Computed values

We ran r2SCAN meta-GGA on Rh₃Ce (space group Pm3̄m) and found that its net magnetisation per formula unit is 0.00 μB.
We ran HSE06 hybrid DFT on ZnMgO₂ (space group Pna2₁) and found that its magnetic moment per formula unit is 0.00 μB.